First-principles data

When YB (R3̄m, rhombohedral) is calculated with r2SCAN+rVV10, the monolayer strain on release from the crystal is -1.5 %, the interlayer spacing in the crystal is 7.07 Å and the min. interlayer contact length is 3.84 Å.
When Ba3UZrS6 (R-3c) is calculated with r2SCAN+rVV10, the E_hull is 0.0 meV/atom, the E_coh per atom is 5.63 eV per atom, the D_calc is 5.28 g/cm^3 and the ΔEf with SOC is -2.246 eV per atom.
When Sr₂ZrSnSi₂O₁₀ (P1̄, triclinic) is calculated with DFT (r2SCAN), the E_form is -3.09 eV per atom.
We ran r2SCAN+U on NiPt(BO3)2 (R-3) (at 300 K) and found that its lattice thermal conductivity κL is 31 W m⁻¹ K⁻¹, its isotopically pure lattice thermal conductivity is 31 W m⁻¹ K⁻¹, its lattice thermal conductivity of a polycrystal with 100 nm grains is 14 W m⁻¹ K⁻¹, its lattice thermal diffusivity (D_lat) is 11 mm²/s, its isochoric heat capacity Cv is 2.76 MJ/(m³ K) and its heat-capacity-weighted phonon–phonon linewidth in per cent of frequency is 0.79.
When PrGaTe₂ (P2₁/m, monoclinic) is calculated with DFT (r2SCAN), the D_calc is 6.62 g/cm^3 and the signed distance to the hull of all other phases (positive above) is 40 meV/atom.
We ran r2SCAN+rVV10 on Ca2TeSe (R-3m) (at 600 K) and found that its 50% thermal conductivity accumulation frequency is 55 cm⁻¹ and its 90% thermal conductivity accumulation frequency is 121 cm⁻¹.
We ran DFT (r2SCAN) on the (121) surface of Sr₃MgGe₂ (Ibam, orthorhombic) (Sr termination above Sr, from the bulk band edges) and found that its valence band maximum below the vacuum level is 2.15 eV.
When Mg4B6O12S (I-43m) (at 600 K) is calculated with DFT (r2SCAN), the cubic anharmonicity of the forces at classical thermal amplitudes as a percentage of the harmonic term is 16, the percent of heat-carrying phonon scattering due to four-phonon processes is 8 and the wave-like tunneling share of κL in percent is 12.